{"compound": "CeCu4Al", "space_group": "Cmmm, orthorhombic", "method": "r2SCAN", "density of states at the Fermi level [per eV per atom]": 0.67}
{"compound": "Ta5Mn2", "space_group": "C2/m, monoclinic", "method": "r2SCAN", "V/N [Å³/atom]": 15.9}
{"compound": "NbSe2I2", "space_group": "C2/m", "method": "r2SCAN+rVV10", "rigidity modulus [GPa]": 13, "elastic modulus [GPa]": 34}
{"compound": "PtCu2Ga2", "space_group": "C2/m, monoclinic", "method": "r2SCAN", "electric field gradient (EFG) Vzz at copper nuclei [×10²¹ V/m²]": -1.25, "copper electric field gradient (EFG) asymmetry parameter": 0.17, "absolute value of the nuclear quadrupole coupling constant of copper [MHz]": 6.66, "frequency of the uppermost Cu NQR line [MHz]": 3.35, "electric field gradient (EFG) Vzz at gallium nuclei [×10²¹ V/m²]": -5.35, "gallium electric field gradient (EFG) asymmetry parameter": 0.87}
{"compound": "a-In40O60", "system": "Mo_{In} defect", "method": "HSE06", "remark": "this method failed its lab check; a learned potential made the glass", "σ of ε(+3/+2) − E_VBM over sites [eV]": 0.23}
{"compound": "R-3m KSmS2(10-11) on F-43m ZnS(110)", "method": "r2SCAN+rVV10", "work per unit area to separate the interface into two free surfaces [J m-2]": 0.317, "shortest interfacial contact distance [Å]": 2.33, "potential step due to the interface dipole [eV]": -1.36}
{"compound": "FeRh6Ga", "space_group": "C2/m", "method": "r2SCAN", "electric field gradient (EFG) Vzz at iron nuclei [×10²¹ V/m²]": -0.37, "iron electric field gradient (EFG) asymmetry parameter": 0.47, "electric field gradient (EFG) Vzz at gallium nuclei [×10²¹ V/m²]": -0.90, "gallium electric field gradient (EFG) asymmetry parameter": 0.23, "absolute value of the nuclear quadrupole coupling constant of gallium [MHz]": 3.70, "frequency of the uppermost Ga NQR line [MHz]": 1.87}
{"compound": "InAlP2", "space_group": "P-4m2", "system": "P vacancy", "method": "HSE06", "zero-phonon transition energy for hole capture by the q = 0 defect [eV]": 1.54, "reorganization energy for hole capture by the q = 0 defect [eV]": 0.37, "average phonon energy for hole capture in charge state 0 [meV]": 26, "Huang–Rhys factor S (lower bound, hole capture, q = 0)": 14.1, "classical barrier for nonradiative hole capture in charge state 0 [eV]": 0.92, "free-to-bound emission peak (radiative hole capture, initial q = 0) [eV]": 1.17}
{"compound": "HfTaMn2", "space_group": "I4_1/amd, tetragonal", "method": "r2SCAN", "remark": "doubtful: it includes the strain energy of another functional's geometry", "ΔE relative to the P4/mmm configuration [meV/atom]": 5.395}
{"compound": "TiTaNiGa5", "space_group": "P4/mmm, tetragonal", "method": "HSE12", "N(E) within ~0.2 eV of EF [states/eV per atom]": 0.276, "spin polarization near the Fermi level [%]": -14.85, "largest atomic spin magnetic moment [μ_B]": 1.263}
{"compound": "Rh3PdGe4", "space_group": "Pm, monoclinic", "method": "r2SCAN", "mean imaginary dielectric constant ε₂ due to interband transitions at wavelengths of 800 to 2500 nm": 15}
{"compound": "Ca4CuO5", "space_group": "I4/m, tetragonal", "method": "MACE-MPA-0 (machine-learned potential)", "remark": "without LO-TO splitting", "highest Γ-point phonon frequency [cm^-1]": 420}